Computed values

OFR2 predicts that PuTe2 (space group P4/nmm) has a magnetic moment per formula unit of 5.07 μB.
r2SCAN+rVV10 predicts that Cd2PCl2 (space group P2_1/c, no. 14) has a magnetic moment per formula unit of 0.00 μB.
DFT-r2SCAN predicts that Ag4TiSiS6 (space group P3, no. 143) has a magnetic moment per formula unit of 0.00 μB.
DFT-r2SCAN predicts that RbNa3Li12Ge4O16 (space group I4/m) has a magnetic moment per formula unit of 0.00 μB.